DFT results

Within HSE06, substitutional C on the As site in chalcopyrite zinc silicon diarsenide is found to have a (0/-) defect level above the top of the valence band of 0.03 eV and a (0/-) defect level below the bottom of the conduction band of 1.74 eV.